DFT results

[r2SCAN+rVV10 with HSE06 band edges] Cd4TeSeS2 (space group I-42m, No. 121), vacancy on the Se sublattice, in the growth that favours it most (remark: further charges may be stable): defect formation energy ΔHD,q (q = +2, EF = EV) = -0.32 eV, defect formation energy ΔHD,q (q = +1, EF = EV) = 0.76 eV, defect formation energy ΔHD,q (q = 0, EF = EV) = 1.34 eV